At the r²SCAN level, rhombohedral Ti3P4 [R-3m] shows a formation energy from the elements of -1.02 eV per atom.
At the r²SCAN level, CaFe2Si3 [Cmcm] shows a formation energy from the elements of -0.37 eV per atom.
According to r²SCAN+rVV10, monoclinic SrRb5Br6 [C2/m] has a formation energy from the elements of -1.90 eV per atom.
At the vdW-DF3-opt2 level, tetragonal Ba2Li2GeSbS2 [P-4m2] shows a formation energy from the elements of -1.28 eV per atom.
According to r²SCAN, orthorhombic GdSi [Pnma] has a formation energy from the elements of -0.84 eV per atom.
According to HSE06+D3(BJ), monoclinic C6Cl2N2S4 [P21/c] (remark: doubtful: it includes the strain energy of another functional's geometry) has a formation energy from the elements of 0.14 eV per atom.
At the vdW-DF2 level, rhombohedral TiNiO3 [R3] (remark: doubtful: it includes the strain energy of another functional's geometry) shows a formation energy from the elements of -2.37 eV per atom. Experimentally, TiNiO3 (R-3) has a formation enthalpy of -287.35 kcal/mol (298 K).
According to PBEsol+D3(BJ), orthorhombic Al2SrS2Se2 [Cccm] (remark: doubtful: it includes the strain energy of another functional's geometry) has a formation energy from the elements of -1.38 eV per atom.
At the r²SCAN+rVV10 level, orthorhombic Bi3In2La [Cmmm] shows a formation energy from the elements of -0.33 eV per atom.
According to r²SCAN+SOC, tetragonal BiSn4Ga2As [I-4] has a formation energy from the elements of 0.00 eV per atom.
According to SevenNet-0 (machine-learned potential), tetragonal AuPtTi [I4mm] has a formation energy from the elements of -0.71 eV per atom.
According to PET-MAD-S 1.6 (machine-learned potential), BaSr2Pb3Se5S [P1] has a formation energy from the elements of -1.54 eV per atom.